DFT results

crystal, space group, theory, remark, total magnetic moment per formula unit [μB]
monoclinic Co2Ag2Rh3, Cm, DFT-PBEsol, another spin order may be lower, 5.00